Calculated properties

At the r2SCAN+rVV10, against HSE06's band edges level, substitutional phosphorus on the sulfur site in orthorhombic HgMg2S3 (space group Cmc21, no. 36) shows an E_peak of the acceptor emission of 1.26 eV and a classical energy barrier to non-radiative capture at the defect of 0.76 eV.